tetragonal CuSiBO4 [No. 82], temperature: 300
functional: r2SCAN+U
c-axis lattice thermal conductivity at 300 K from the Boltzmann transport equation with r2SCAN+U: 8.22 W/(m·K)